We ran r²SCAN+rVV10 on YLaS3 (space group P2_1/m) and found that its main component V_zz of the EFG tensor at La is 7.61 ×10²¹ V/m², its lanthanum electric field gradient (EFG) asymmetry parameter is 0.82, its La quadrupolar coupling magnitude is 37.9 MHz, its highest La NQR frequency is 7.54 MHz, its main component V_zz of the EFG tensor at Y is -3.74 ×10²¹ V/m² and its yttrium electric field gradient (EFG) asymmetry parameter is 0.83.

We ran r²SCAN+U on NpIn2Ba3O9 (space group P-3m1) and found that its main component V_zz of the EFG tensor at In is 1.50 ×10²¹ V/m², its indium electric field gradient (EFG) asymmetry parameter is 0.01, its In quadrupolar coupling magnitude is 28.1 MHz and its highest In NQR frequency is 4.68 MHz.

We ran r²SCAN on VK2PN4 (space group I-4) and found that its main component V_zz of the EFG tensor at V is -0.05 ×10²¹ V/m², its vanadium electric field gradient (EFG) asymmetry parameter is 0.00, its V quadrupolar coupling magnitude is 0.063 MHz, its highest V NQR frequency is 0.014 MHz, its main component V_zz of the EFG tensor at P is 0.073 ×10²¹ V/m² and its phosphorus electric field gradient (EFG) asymmetry parameter is 0.00.

When NiFeCaP2 (space group I-4m2) is calculated with r²SCAN, the main component V_zz of the EFG tensor at Ni is 0.64 ×10²¹ V/m², the nickel electric field gradient (EFG) asymmetry parameter is 0.64, the Ni quadrupolar coupling magnitude is 2.50 MHz, the highest Ni NQR frequency is 1.33 MHz, the main component V_zz of the EFG tensor at P is 6.14 ×10²¹ V/m² and the phosphorus electric field gradient (EFG) asymmetry parameter is 0.25.

We ran r²SCAN on Pt9FeTi2 (space group P4/mmm) and found that its main component V_zz of the EFG tensor at Ti is -0.08 ×10²¹ V/m², its titanium electric field gradient (EFG) asymmetry parameter is 0.22, its Ti quadrupolar coupling magnitude is 0.482 MHz, its highest Ti NQR frequency is 0.103 MHz, its main component V_zz of the EFG tensor at Fe is 0.72 ×10²¹ V/m² and its iron electric field gradient (EFG) asymmetry parameter is 0.85.

We ran r²SCAN+rVV10 on WV3Te7Se (space group R3m) and found that its main component V_zz of the EFG tensor at W is -20.4 ×10²¹ V/m², its tungsten electric field gradient (EFG) asymmetry parameter is 0.00, its main component V_zz of the EFG tensor at Se is -4.13 ×10²¹ V/m² and its selenium electric field gradient (EFG) asymmetry parameter is 0.00.

When Ca2ScS3 (space group P-3m1) is calculated with r²SCAN, the main component V_zz of the EFG tensor at Ca is -0.40 ×10²¹ V/m², the calcium electric field gradient (EFG) asymmetry parameter is 0.00, the Ca quadrupolar coupling magnitude is 0.394 MHz, the highest Ca NQR frequency is 0.085 MHz and the main component V_zz of the EFG tensor at Sc is -0.01 ×10²¹ V/m².

When Ga2Rh5Sb (space group Pbam) is calculated with r²SCAN, the main component V_zz of the EFG tensor at Ga is 6.43 ×10²¹ V/m², the gallium electric field gradient (EFG) asymmetry parameter is 0.14, the Ga quadrupolar coupling magnitude is 26.6 MHz, the highest Ga NQR frequency is 13.3 MHz, the main component V_zz of the EFG tensor at Sb is 11.1 ×10²¹ V/m² and the antimony electric field gradient (EFG) asymmetry parameter is 0.01.

We ran r²SCAN on Co5Ni (space group C2/m) and found that its main component V_zz of the EFG tensor at Ni is 0.82 ×10²¹ V/m², its nickel electric field gradient (EFG) asymmetry parameter is 0.69, its Ni quadrupolar coupling magnitude is 3.23 MHz and its highest Ni NQR frequency is 1.74 MHz.

When RbNaReBr6 (space group P-31c) is calculated with r²SCAN+rVV10, the main component V_zz of the EFG tensor at Rb is -1.42 ×10²¹ V/m², the rubidium electric field gradient (EFG) asymmetry parameter is 0.00, the Rb quadrupolar coupling magnitude is 4.59 MHz, the highest Rb NQR frequency is 2.30 MHz, the main component V_zz of the EFG tensor at Na is 0.33 ×10²¹ V/m² and the sodium electric field gradient (EFG) asymmetry parameter is 0.01.

When Sr7ZrB6O18 (space group R-3) is calculated with r²SCAN, the main component V_zz of the EFG tensor at Zr is 4.39 ×10²¹ V/m², the zirconium electric field gradient (EFG) asymmetry parameter is 0.00, the Zr quadrupolar coupling magnitude is 18.7 MHz, the highest Zr NQR frequency is 5.61 MHz, the main component V_zz of the EFG tensor at B is 2.65 ×10²¹ V/m² and the boron electric field gradient (EFG) asymmetry parameter is 0.39.

When Zn2AuLaGe (space group Imm2) is calculated with r²SCAN, the main component V_zz of the EFG tensor at La is 4.34 ×10²¹ V/m², the lanthanum electric field gradient (EFG) asymmetry parameter is 0.11, the La quadrupolar coupling magnitude is 21.6 MHz, the highest La NQR frequency is 4.63 MHz, the main component V_zz of the EFG tensor at Ge is 4.28 ×10²¹ V/m² and the germanium electric field gradient (EFG) asymmetry parameter is 0.45.